{"formula": "CrCu4Te4", "sg": "I-42m, tetragonal", "xc": "DFT (r2SCAN)", "theoretical bandgap energy [eV]": 0.00}
{"formula": "ZnIr2Si", "sg": "Fm-3m, cubic", "xc": "DFT (r2SCAN)", "enthalpy of formation [eV/atom]": -0.44}
{"formula": "PdSeO3", "sg": "C2/m", "case": "electrons", "xc": "HSE06 with spin–orbit coupling", "S at carrier concentration 1e+18 cm⁻³ and T = 900 K [uV/K]": -679, "S at carrier concentration 1e+19 cm⁻³ and T = 900 K [uV/K]": -481, "S at carrier concentration 1e+20 cm⁻³ and T = 900 K [uV/K]": -284, "S at carrier concentration 1e+21 cm⁻³ and T = 900 K [uV/K]": -101}
{"formula": "BeP2", "sg": "P21/c", "case": "at 300 K", "xc": "DFT (r2SCAN)", "50% quantile of the κ_L-weighted phonon frequency distribution for a 100 nm grain size [cm-1]": 142, "90% quantile of the κ_L-weighted phonon frequency distribution for a 100 nm grain size [cm-1]": 255}
{"formula": "MnCaP2O7", "sg": "P-1, triclinic", "xc": "r2SCAN+U", "C44 [GPa]": 43.0, "C55 [GPa]": 41.0, "C66 [GPa]": 52.7, "C14 [GPa]": 2.6, "C15 [GPa]": -7.0, "C16 [GPa]": -10.8}
{"formula": "Tb5Sb3", "sg": "P63/mcm, hexagonal", "xc": "r2SCAN+rVV10", "plasma energy [eV]": 2.53, "root-mean-square Fermi velocity [×10⁵ m/s]": 3.12, "product of electrical resistivity ρ and carrier mean free path λ [×10⁻¹⁶ Ω m²]": 26.3, "minimum unscreened plasma frequency [eV]": 2.14, "highest plasma frequency ω_p in any direction [eV]": 3.18, "ρλ product along the best axis [×10⁻¹⁶ Ω m²]": 18.0}
{"formula": "CaCu2Te2", "sg": "P-3m1", "xc": "SevenNet-0 (machine-learned potential)", "lowest optical phonon frequency at Γ (imaginary shown as negative) [cm-1]": 22.94}
{"formula": "C21H30CuF6Sb", "sg": "R3", "xc": "r2SCAN+rVV10", "enthalpy of formation [eV/atom]": -0.37}
{"formula": "Pb2PdO6", "sg": "Pnnm", "xc": "DFT (r2SCAN)", "distance to the convex hull [meV/atom]": 4, "cohesive energy of the solid [eV/atom]": 3.77, "calculated density [g/cm^3]": 8.31, "heat of formation with spin-orbit effects included [eV/atom]": -0.738}
{"formula": "CrCuFr2S4", "sg": "Fddd, orthorhombic", "xc": "r2SCAN+rVV10", "electric field gradient V_zz at Fr [×10²¹ V/m²]": -12.5, "asymmetry parameter η of the Fr EFG tensor": 0.87, "electric field gradient V_zz at Cu [×10²¹ V/m²]": -2.59, "asymmetry parameter η of the Cu EFG tensor": 0.32, "magnitude of the Cu quadrupole coupling constant [MHz]": 13.8, "highest Cu NQR frequency [MHz]": 7.00}
{"formula": "Sc2BiF3", "sg": "Cmcm, orthorhombic", "xc": "r2SCAN+rVV10", "remark": "the magnetic order is undecided", "site magnetic moment (max.) [μB]": 0.08, "magnetic polarization J [T]": 0.01, "absolute value of the spin polarization at E_F [%]": 61}
{"formula": "Zr4Ag", "sg": "I4/mmm", "xc": "DFT (r2SCAN)", "remark": "metallic, and in good metals electrons carry most of the heat", "electronic thermal conductivity κ_e at room temperature estimated using the Wiedemann-Franz law [W/m-K]": 12, "K/μ": 2.43, "longitudinal wave velocity [km s⁻¹]": 4.61, "transverse sound velocity [km s⁻¹]": 2.38, "v_m [km s⁻¹]": 2.66, "Debye temperature T_D [K]": 283, "theoretical minimum κ_L [W/m-K]": 0.66}
{"formula": "wurtzite BeS", "case": "mobile holes (h⁺)", "xc": "r2SCAN with spin–orbit coupling", "maximum power factor divided by relaxation time at room temperature with a Seebeck coefficient magnitude of at least 100 μV/K [×10¹⁰ W/(m K² s)]": 7.9}
{"formula": "Rb2TlGa3F12", "sg": "R-3m", "xc": "DFT (r2SCAN)", "in-plane (ab) hole effective mass [m₀]": 5.9, "m_h* along c [m₀]": 26}
{"formula": "Ge0.762Sn0.238O2", "sg": "P42/mnm, tetragonal", "case": "configurationally random alloy", "xc": "hybrid DFT (HSE06)", "theoretical E_g^SOC [eV]": 3.32, "theoretical bowing parameter b of the energy gap [eV]": 1.15}
{"formula": "Al3Ga5P5As3", "sg": "P1, triclinic", "case": "F_i[0], 32-atom host supercell", "xc": "hybrid DFT (HSE06)", "theoretical maximum gap around the Fermi energy [eV]": 1.014, "theoretical gap between the highest occupied and lowest unoccupied levels [eV]": 0.000}